Simulation summary

We ran r²SCAN on Pd2Ag6Au in P42/mnm and found that its E_hull is 5 meV per atom, its crystal binding energy relative to isolated atoms is 3.29 eV per atom, its total density of states (TDOS) at E_F is 0.32 per eV per atom, its unrenormalised electronic heat capacity coefficient is 6.84 mJ/(mol K²), its volumetric mass density is 11.69 g/cc and its ΔH_f (incl. SOC) is -0.084 eV per atom.
We ran GGA-PBEsol on Al3PAs2 in Imm2 and found that its minimum optical phonon frequency ω_min at the Γ point (imaginary modes negative) is 91.98 cm-1, its average high-frequency dielectric constant is 9.140, its isotropically averaged linear thermal expansion coefficient (TEC) at room temperature is 3.522 ×10⁻⁶ K⁻¹, its Gruneisen gamma at room temperature is 0.500, its Cp (300 K) is 129.90 J/(mol K) and its entropy at 298.15 K is 153.42 J/(mol K).
We ran r²SCAN on CaNi2SiAs in I4mm and found that its E_hull is 118 meV per atom, its crystal binding energy relative to isolated atoms is 4.50 eV per atom, its total density of states (TDOS) at E_F is 0.61 per eV per atom, its unrenormalised electronic heat capacity coefficient is 7.20 mJ/(mol K²) and its volumetric mass density is 5.55 g/cc.
When ZrMoN in P4/nmm is calculated with r2SCAN, harmonic, at constant volume, the harmonic vibrational heat capacity at 298 K calculated with r2SCAN is 61.8 J/(mol K).
We ran r²SCAN on Sr3Al3Ge2SbO14 in P321 and found that its C_V at 50 K is 69 J/(mol K), its C_V at 100 K is 177 J/(mol K), its C_V at 200 K is 324 J/(mol K), its C_V at 298 K is 414 J/(mol K), its C_V at 600 K is 520 J/(mol K) and its C_V at 1000 K is 552 J/(mol K).
When Sc2RhPt5 in Pbam is calculated with r²SCAN, the E_hull is 1 meV per atom, the crystal binding energy relative to isolated atoms is 6.29 eV per atom, the total density of states (TDOS) at E_F is 0.82 per eV per atom, the unrenormalised electronic heat capacity coefficient is 15.52 mJ/(mol K²), the volumetric mass density is 15.58 g/cc and the ΔH_f (incl. SOC) is -1.025 eV per atom.
When Y2Co4Si3P in P4mm is calculated with PBEsol+DMFT, the linear specific heat coefficient γ is 21.86 mJ/(mol K²).
When AuSbSe in Cm is calculated with r2SCAN+rVV10, the vibrational contribution to the entropy at 50 K is 24.6 J/(mol K), the vibrational contribution to the entropy at 100 K is 57.9 J/(mol K), the vibrational contribution to the entropy at 200 K is 103.2 J/(mol K), the vibrational contribution to the entropy at 298 K is 132.0 J/(mol K), the vibrational contribution to the entropy at 600 K is 183.3 J/(mol K) and the vibrational contribution to the entropy at 1000 K is 221.4 J/(mol K).
When K2AgI4 in P21/m is calculated with r2SCAN+rVV10, the E_hull is 36 meV per atom, the crystal binding energy relative to isolated atoms is 2.56 eV per atom, the total density of states (TDOS) at E_F is 0.09 per eV per atom, the unrenormalised electronic heat capacity coefficient is 1.54 mJ/(mol K²), the volumetric mass density is 4.32 g/cc and the ΔH_f (incl. SOC) is -1.006 eV per atom.
We ran r²SCAN on NiAuSi2 in P-3m1 and found that its E_hull is 77 meV per atom, its crystal binding energy relative to isolated atoms is 4.56 eV per atom, its total density of states (TDOS) at E_F is 0.36 per eV per atom, its unrenormalised electronic heat capacity coefficient is 3.40 mJ/(mol K²), its volumetric mass density is 8.75 g/cc and its ΔH_f (incl. SOC) is -0.215 eV per atom.
When TiPtZn in Cmcm is calculated with r²SCAN, the E_hull is 0.0 meV per atom, the crystal binding energy relative to isolated atoms is 4.73 eV per atom, the total density of states (TDOS) at E_F is 0.44 per eV per atom, the unrenormalised electronic heat capacity coefficient is 3.12 mJ/(mol K²), the volumetric mass density is 11.12 g/cc and the ΔH_f (incl. SOC) is -0.780 eV per atom.
We ran r²SCAN on Zr3TaSi2 in Fmm2 and found that its E_hull is 44 meV per atom, its crystal binding energy relative to isolated atoms is 6.49 eV per atom, its total density of states (TDOS) at E_F is 0.41 per eV per atom, its unrenormalised electronic heat capacity coefficient is 5.76 mJ/(mol K²), its volumetric mass density is 7.70 g/cc and its ΔH_f (incl. SOC) is -0.760 eV per atom.
We ran r²SCAN on YScPdGa in Amm2 and found that its E_hull is 64 meV per atom, its crystal binding energy relative to isolated atoms is 4.54 eV per atom, its total density of states (TDOS) at E_F is 0.58 per eV per atom, its unrenormalised electronic heat capacity coefficient is 5.48 mJ/(mol K²) and its volumetric mass density is 6.08 g/cc.
When Ta7B4C4 in Immm is calculated with r²SCAN, the E_hull is 0.0 meV per atom, the crystal binding energy relative to isolated atoms is 8.16 eV per atom, the total density of states (TDOS) at E_F is 0.17 per eV per atom, the unrenormalised electronic heat capacity coefficient is 6.0 mJ/(mol K²), the volumetric mass density is 13.96 g/cc and the ΔH_f (incl. SOC) is -0.764 eV per atom.
When Ba4LaTa3O12 in Im-3m is calculated with r²SCAN, the E_hull is 100 meV per atom, the crystal binding energy relative to isolated atoms is 6.68 eV per atom, the total density of states (TDOS) at E_F is 0.28 per eV per atom, the unrenormalised electronic heat capacity coefficient is 13.4 mJ/(mol K²), the volumetric mass density is 7.84 g/cc and the ΔH_f (incl. SOC) is -3.179 eV per atom.
When Fe13Si2 in P-1 is calculated with r²SCAN, the E_hull is 11 meV per atom, the crystal binding energy relative to isolated atoms is 4.79 eV per atom, the total density of states (TDOS) at E_F is 0.52 per eV per atom, the unrenormalised electronic heat capacity coefficient is 18.3 mJ/(mol K²) and the volumetric mass density is 7.51 g/cc.